First-principles data

- SnGaLiSe4 (I-4): r²SCAN+rVV10 occupation n_4s per Ga atom 1.0, mean energy of the filled gallium 4s states measured from the valence band edge -6.80 eV, occupation n_4p per Ga atom 1.8, occupation n_5s per Sn atom 1.3, mean energy of the filled tin 5s states measured from the valence band edge -7.53 eV, occupation n_5p per Sn atom 2.0
- Na3CrAsO7C (P2_1/m): r²SCAN+U occupation n_3d per Cr atom 4.4, mean energy of the filled chromium 3d states measured from the valence band edge -1.69 eV, occupation n_2p per C atom 1.4, mean energy of the filled carbon 2p states measured from the valence band edge -8.28 eV, occupation n_4s per As atom 0.5, mean energy of the filled arsenic 4s states measured from the valence band edge -10.84 eV
- CsRbRe2O8 (R-3m): r2SCAN occupation n_2p per O atom 4.7, mean energy of the filled oxygen 2p states measured from the valence band edge -1.55 eV
- Sn2In3PtY3 (P-62m): r2SCAN occupation n_4d per Y atom 2.1, normalized first moment of the occupied Y 4d projected density of states about EF -2.54 eV, occupation n_5d per Pt atom 9.0, normalized first moment of the occupied Pt 5d projected density of states about EF -3.89 eV, occupation n_5s per In atom 1.1, normalized first moment of the occupied In 5s projected density of states about EF -6.47 eV
- LaNb2N3 (Immm): r2SCAN occupation n_2p per N atom 4.0, normalized first moment of the occupied N 2p projected density of states about EF -4.81 eV
- C8H8Cl4N4Pt (Cmce): r²SCAN+rVV10 occupation n_5d per Pt atom 8.0, mean energy of the filled platinum 5d states measured from the valence band edge -3.57 eV, occupation n_2p per C atom 2.8, mean energy of the filled carbon 2p states measured from the valence band edge -5.21 eV, occupation n_2p per N atom 3.5, mean energy of the filled nitrogen 2p states measured from the valence band edge -4.72 eV
- SnY2Si (P2_1/m): r2SCAN occupation n_3p per Si atom 3.0, normalized first moment of the occupied Si 3p projected density of states about EF -2.68 eV
- In5Mg (Cmmm): r2SCAN occupation n_5s per In atom 1.3, normalized first moment of the occupied In 5s projected density of states about EF -4.73 eV, occupation n_5p per In atom 1.9, normalized first moment of the occupied In 5p projected density of states about EF -3.52 eV
- AgLa5Te4 (Immm): r²SCAN+rVV10 occupation n_4d per Ag atom 9.7, normalized first moment of the occupied Ag 4d projected density of states about EF -5.08 eV, occupation n_5d per La atom 2.2, normalized first moment of the occupied La 5d projected density of states about EF -2.48 eV, occupation n_4f per La atom 0.2, normalized first moment of the occupied La 4f projected density of states about EF -2.15 eV
- AlLaCa (R-3m): r2SCAN occupation n_5d per La atom 2.5, normalized first moment of the occupied La 5d projected density of states about EF -1.48 eV, occupation n_4f per La atom 0.1, normalized first moment of the occupied La 4f projected density of states about EF -1.10 eV, occupation n_3p per Al atom 2.6, normalized first moment of the occupied Al 3p projected density of states about EF -1.62 eV
- EuB3O6 (C2/c): r2SCAN occupation n_2p per O atom 4.9, mean energy of the filled oxygen 2p states measured from the valence band edge -3.50 eV
- Ga2Mg6La (P4/mmm): r2SCAN occupation n_5d per La atom 2.3, normalized first moment of the occupied La 5d projected density of states about EF -1.75 eV, occupation n_4f per La atom 0.1, normalized first moment of the occupied La 4f projected density of states about EF -1.17 eV, occupation n_4s per Ga atom 1.3, normalized first moment of the occupied Ga 4s projected density of states about EF -6.33 eV
- Ti10BaS16 (P-1): r2SCAN occupation n_5p per Ba atom 6.0, normalized first moment of the occupied Ba 5p projected density of states about EF -14.15 eV, occupation n_3d per Ti atom 2.8, normalized first moment of the occupied Ti 3d projected density of states about EF -3.09 eV, occupation n_3p per S atom 4.7, normalized first moment of the occupied S 3p projected density of states about EF -4.11 eV
- Zr6GaSn2 (P-62m): r2SCAN occupation n_5s per Sn atom 1.3, normalized first moment of the occupied Sn 5s projected density of states about EF -7.65 eV, occupation n_5p per Sn atom 3.1, normalized first moment of the occupied Sn 5p projected density of states about EF -2.39 eV
- HfZrIr2As2 (Pm): r2SCAN occupation n_4s per As atom 1.6, mean energy of the filled arsenic 4s states measured from the valence band edge -11.71 eV, occupation n_4p per As atom 3.7, mean energy of the filled arsenic 4p states measured from the valence band edge -3.90 eV
- AmH6S4O16 (P-1): r²SCAN+rVV10 occupation n_6d per Am atom 0.7, mean energy of the filled americium 6d states measured from the valence band edge -8.57 eV, occupation n_5f per Am atom 7.0, mean energy of the filled americium 5f states measured from the valence band edge -0.21 eV, occupation n_1s per H atom 0.1, mean energy of the filled hydrogen 1s states measured from the valence band edge -9.60 eV
- Mg3NaSi4O11F (C2): r2SCAN occupation n_3p per Si atom 0.9, mean energy of the filled silicon 3p states measured from the valence band edge -4.72 eV, occupation n_2p per O atom 5.3, mean energy of the filled oxygen 2p states measured from the valence band edge -2.88 eV, occupation n_2p per F atom 5.8, mean energy of the filled fluorine 2p states measured from the valence band edge -3.62 eV
- Ga2AuPtSr (P4/nmm): r2SCAN occupation n_4p per Ga atom 2.3, normalized first moment of the occupied Ga 4p projected density of states about EF -3.15 eV
- HfMn3P2 (C2/m): r2SCAN occupation n_5d per Hf atom 3.2, normalized first moment of the occupied Hf 5d projected density of states about EF -3.14 eV, occupation n_3d per Mn atom 5.9, normalized first moment of the occupied Mn 3d projected density of states about EF -2.46 eV, occupation n_3p per P atom 3.8, normalized first moment of the occupied P 3p projected density of states about EF -5.25 eV
- Co6Y12Sb (Im-3): r2SCAN occupation n_5p per Sb atom 3.9, normalized first moment of the occupied Sb 5p projected density of states about EF -3.09 eV
- Au6SrGe2 (C2/m): r2SCAN occupation n_5d per Au atom 9.7, normalized first moment of the occupied Au 5d projected density of states about EF -4.50 eV, occupation n_4s per Ge atom 1.6, normalized first moment of the occupied Ge 4s projected density of states about EF -8.65 eV, occupation n_4p per Ge atom 2.9, normalized first moment of the occupied Ge 4p projected density of states about EF -4.03 eV
- Zn2Ag3La4 (P-3m1): r2SCAN occupation n_3d per Zn atom 9.9, normalized first moment of the occupied Zn 3d projected density of states about EF -7.32 eV
- MnMgB4 (Pbam): r2SCAN occupation n_3d per Mn atom 5.7, normalized first moment of the occupied Mn 3d projected density of states about EF -3.25 eV, occupation n_2p per B atom 2.8, normalized first moment of the occupied B 2p projected density of states about EF -5.12 eV
- Fe2Cr3V4 (P-3m1): r2SCAN occupation n_3d per V atom 3.9, normalized first moment of the occupied V 3d projected density of states about EF -1.97 eV, occupation n_3d per Cr atom 5.2, normalized first moment of the occupied Cr 3d projected density of states about EF -2.11 eV, occupation n_3d per Fe atom 6.7, normalized first moment of the occupied Fe 3d projected density of states about EF -2.99 eV